Computed values

The 99Ru Mössbauer spectrum of Co3RuGa4 in Pmmm, #47 was studied in DFT (r2SCAN), where its isomer shift at Ru nuclei with respect to a metallic Ru absorber equals -0.55 mm/s, its eQV_zz(Ru) equals -0.12 mm/s, its Ru-site Vzz equals -1.49 ×10²¹ V/m² and its Ru-site field-gradient asymmetry parameter equals 0.46. Within hybrid DFT (HSE06), Al at the Ti position in Mg4TiN4 in P-1, #2 (remark: further charges may be stable) is found to have a (-/0) defect level above the top of the valence band of 0.79 eV and a (-/0) defect level below the bottom of the conduction band of 1.99 eV.